Computed values

K2NiF4-type strontium orthostannate in I4/mmm, no. 139
functional: DFT (r2SCAN)
E_f: -2.6 eV per atom

Ca6PdSi2 in P-62m, no. 189
functional: r²SCAN+rVV10
spin polarization of the current (negative for minority spin): 20 %
square root of the Fermi-surface average of v_F²: 1.67 10⁵ m/s
smallest principal value of the plasma frequency tensor: 1.18 eV
ρλ product: 41.8 10⁻¹⁶ Ω m²
product of bulk resistivity and mean free path along the most favourable axis: 32.7 10⁻¹⁶ Ω m²
ρλ figure of merit along the least favorable axis: 48.6 10⁻¹⁶ Ω m²

barium selenite in Pnma, no. 62
functional: DFT (r2SCAN)
energy above the convex hull: 0.0 meV/atom
cohesion energy: 4.68 eV per atom
crystal density: 5.02 g/cm³

In2CrWO8 in Cmmm, no. 65
functional: hybrid DFT (HSE06)
calculated E_g: 2.4 eV

La3RhO6 in R-3, electrons
functional: HSE06 + SOC
remark: The electrons are so heavy that they may hop rather than move in bands, which the calculation assumes
maximum PF/τ at room temperature: 8.5 ×10¹⁰ W/(m K² s)
maximum PF/τ at 600 K: 8.4 ×10¹⁰ W/(m K² s)
maximum PF/τ at 900 K: 7.0 ×10¹⁰ W/(m K² s)

Ti3VN4 in Cmmm, no. 65, neutral vanadium vacancy (Vac_V), 32-atom supercell
functional: DFT (PBEsol)
N(E) within ~0.4 eV of E_F: 0.435 states/eV per atom

Cd2MnPuO6 in R-3, no. 148
functional: r²SCAN+U
energy above the convex hull: 123 meV/atom
crystal density: 8.15 g/cm³

CdIn4P4S in R3m, no. 160
functional: r²SCAN+rVV10 and r²SCAN
centre wavenumber of the strongest Raman band: 332 1/cm
Raman peak area percent (strongest line): 22
Raman efficiency of the strongest peak: 630 ×10⁻⁹ per cm per sr
Raman efficiency summed over all modes: 2900 ×10⁻⁹ per cm per sr
mean ε_∞: 8.76

cadmium gallate in P-42m, no. 111, gallium-site germanium (Ge_Ga), 1/8 substitution
functional: DFT (r2SCAN)
lattice parameter along the a axis: 4.344 Å
c-axis lattice parameter: 5.276 Å
average distance from the impurity site to the 4 nearest atoms: 1.778 Å
volume change per atom: 1.230 %

Ti2Pd2GaAl in P-6m2
functional: DFT (r2SCAN)
remark: metallic, and in good metals electrons carry most of the heat
bulk modulus divided by modulus of rigidity: 2.64
longitudinal wave speed c_L: 5.49 km s⁻¹
transverse sound velocity: 2.76 km s⁻¹
v_m: 3.09 km s⁻¹
Debye temperature T_D: 371 K
theoretical minimum κ_L: 0.99 W/m-K

FeAu3 in P4/mmm
functional: PBEsol+DMFT at 600 K with a fixed double counting
proportion of states on the magnetic ions at the poorer edge of the DMFT band gap, defined as 0 if the gap is absent or set by a broad band: 0.00 %

Pa2Fe3Co in Pmna, no. 53
functional: DFT (r2SCAN)
remark: the magnetic order is undecided
net magnetization: 0.1 μ_B/atom